Computed values

We ran r2SCAN meta-GGA on D022 MoNi3 [I4/mmm] and found that its formation enthalpy is -0.03 eV/atom. We ran r2SCAN meta-GGA on Zn8In [I4/mmm] and found that its real part of the dielectric function at 633 nm is -33 and its imaginary dielectric function ε2(633 nm) is 3.3.